With MACE-MPA-0 (machine-learned potential), we obtain for dinickel germanide (space group P-62m) (remark: doubtful: it relaxed to a cell whose proportions differ from the given one's by over 8%) a bulk modulus of 175 GPa.

With DFT-r2SCAN, we obtain for Mg4 N2 S1 (space group Cmcm) an average electron effective mass of 0.23 m_e.

Calculations on Ba3 In2 O5 Te1 (space group P4/mmm) with HSE06 + SOC yield a S_undoped(300 K) with DOS scattering of -694 uV/K, a S_undoped(600 K) with DOS scattering of -375 uV/K and a S_undoped(900 K) with DOS scattering of -270 uV/K.

With an optimally tuned hybrid with spin-orbit coupling, we obtain for beta-silver metavanadate (space group Cm) a calculated E_gap of 3.55 eV.